r2SCAN+rVV10 predicts that BeK2Cl4 in P21/m, #11 has an electron density of states mass of 0.45 m_e, an effective density of conduction states at 300 K of 7.5e+18 per cm³, a distance to the next conduction band of 1.37 eV, a hole mass of 1.9 m_e, a hole density of states mass of 7.9 m_e and an effective density of valence states at 300 K of 5.5e+20 per cm³.

r2SCAN+rVV10 predicts that NbRb3Se4 in I-43m, #217 has an energy above hull of 50 meV/atom, a cohesive energy of 3.80 eV/atom and a density of 3.96 g/cm³.

HSE06 predicts that Hf at the Y position in rock-salt YN in Fm-3m, #225 (remark: further charges may be stable) has a transition level above valence band (+1/0) of 1.10 eV and a transition level below conduction band (+1/0) of 0.00 eV.

HSE06 predicts that Zn3LiK2F12 in R-3m, #166 has a sizes of the largest moments within atomic spheres (Zn) of 0.31 μB and a sizes of the largest moments within atomic spheres (F) of 0.24 μB.

r²SCAN predicts that BeLiP(100) in P4/nmm, #129 (top layer BeLiP, then BeLiP, from the bulk band edges) has a surface electron affinity of 3.10 eV.

MACE-MPA-0 (machine-learned potential) predicts that ZrTaTi2N4 in I4/mmm, #139 has a lowest optical phonon at the zone centre (negative if imaginary) of 71.95 cm⁻¹.

HSE06 predicts that P at the Te position (site 5 of 5) in Hg2Cd4SeTe5 in P3m1, #156 (1 of 15 replaced) (remark: doubtful: it includes the strain energy of another functional's geometry) has a substitution energy of 1.63 eV.

r2SCAN+rVV10 predicts that Rh3TeBr7 in P3m1 has an electron effective mass of 1.00 m_e.